LaSF (lanthanum fluoride sulfide) (P4/nmm, tetragonal); r²SCAN; cell volume: 114.6 Å³; number of formula units Z: 2